Formula, Space group, Functional, Result
TaNi2Te2S, "P21/m, No. 11", r²SCAN+rVV10, field gradient Vzz (Ta) -16.6 ×10²¹ V/m²; field gradient's asymmetry (Ta) 0.05; quadrupole coupling size (Ta) 1275 MHz; highest NQR line (Ta) 273 MHz; field gradient Vzz (S) -8.16 ×10²¹ V/m²; field gradient's asymmetry (S) 0.41
C8H16CuN4O2, "P-1, No. 2", r²SCAN+rVV10, field gradient Vzz (Cu) -4.82 ×10²¹ V/m²; field gradient's asymmetry (Cu) 0.30; quadrupole coupling size (Cu) 25.6 MHz; highest NQR line (Cu) 13.0 MHz
Ta15Ru intermetallic, "Pm-3m, No. 221", DFT (r2SCAN), field gradient Vzz (Ru) 0.00 ×10²¹ V/m²
NdPdCd2 intermetallic, "Cmcm, No. 63", DFT (r2SCAN), field gradient Vzz (Pd) 12.9 ×10²¹ V/m²; field gradient's asymmetry (Pd) 0.45; quadrupole coupling size (Pd) 206 MHz; highest NQR line (Pd) 59.6 MHz; field gradient Vzz (Cd) -3.44 ×10²¹ V/m²; field gradient's asymmetry (Cd) 0.71
TaMo3 intermetallic, "Imma, No. 74", DFT (r2SCAN), field gradient Vzz (Ta) 2.01 ×10²¹ V/m²; field gradient's asymmetry (Ta) 0.44; quadrupole coupling size (Ta) 154 MHz; highest NQR line (Ta) 32.3 MHz
zinc gallium chloride ZnGa2Cl6, "C2/c, No. 15", r²SCAN+rVV10, field gradient Vzz (Zn) -3.13 ×10²¹ V/m²; field gradient's asymmetry (Zn) 0.99; quadrupole coupling size (Zn) 9.23 MHz; highest NQR line (Zn) 2.45 MHz; field gradient Vzz (Ga) -12.6 ×10²¹ V/m²; field gradient's asymmetry (Ga) 0.55
gallium tin oxide Ga4SnO7, "Pmn21, No. 31", DFT (r2SCAN), field gradient Vzz (Sn) -19.8 ×10²¹ V/m²; field gradient's asymmetry (Sn) 0.03
Li2Sc(HPO4)(PO4), "P21, No. 4", DFT (r2SCAN), field gradient Vzz (Sc) -1.97 ×10²¹ V/m²; field gradient's asymmetry (Sc) 0.97; quadrupole coupling size (Sc) 10.5 MHz; highest NQR line (Sc) 2.02 MHz; field gradient Vzz (H) 1.72 ×10²¹ V/m²; field gradient's asymmetry (H) 0.17
scandium magnesium titanium oxide Sc2MgTiO, "P4/mmm, No. 123", DFT (r2SCAN), field gradient Vzz (Sc) 1.45 ×10²¹ V/m²; field gradient's asymmetry (Sc) 0.54; quadrupole coupling size (Sc) 7.74 MHz; highest NQR line (Sc) 1.61 MHz; field gradient Vzz (Mg) 0.14 ×10²¹ V/m²; field gradient's asymmetry (Mg) 0.00
Ce2O2S, "P-3m1, No. 164", DFT (r2SCAN), field gradient Vzz (O) -1.06 ×10²¹ V/m²; field gradient's asymmetry (O) 0.21; quadrupole coupling size (O) 0.656 MHz; highest NQR line (O) 0.195 MHz; field gradient Vzz (S) 1.23 ×10²¹ V/m²; field gradient's asymmetry (S) 0.01
MoAl2, Cmcm, DFT (r2SCAN), field gradient Vzz (Mo) -9.66 ×10²¹ V/m²; field gradient's asymmetry (Mo) 0.68; quadrupole coupling size (Mo) 5.14 MHz; highest NQR line (Mo) 1.43 MHz
uranium chromium antimonide U3CrSb5, "P63/mcm, No. 193", DFT (r2SCAN), field gradient Vzz (Cr) -0.89 ×10²¹ V/m²; field gradient's asymmetry (Cr) 0.00; quadrupole coupling size (Cr) 3.21 MHz; highest NQR line (Cr) 1.61 MHz
Ti3Rh2IrGa3 intermetallic, "P-62m, No. 189", DFT (r2SCAN), field gradient Vzz (Ga) 8.06 ×10²¹ V/m²; field gradient's asymmetry (Ga) 0.12; quadrupole coupling size (Ga) 33.3 MHz; highest NQR line (Ga) 16.7 MHz
YPd6Cu6, Immm, DFT (r2SCAN), field gradient Vzz (Y) 2.60 ×10²¹ V/m²; field gradient's asymmetry (Y) 0.05
calcium lead iodide CaPb3I8, "R-3m, No. 166", r²SCAN+rVV10, field gradient Vzz (Ca) 0.40 ×10²¹ V/m²; field gradient's asymmetry (Ca) 0.00; quadrupole coupling size (Ca) 0.390 MHz; highest NQR line (Ca) 0.084 MHz
Cu2As2O7, C2/m, r²SCAN+U, field gradient Vzz (Cu) -18.4 ×10²¹ V/m²; field gradient's asymmetry (Cu) 0.01; quadrupole coupling size (Cu) 98.0 MHz; highest NQR line (Cu) 49.0 MHz; field gradient Vzz (As) 14.7 ×10²¹ V/m²; field gradient's asymmetry (As) 0.29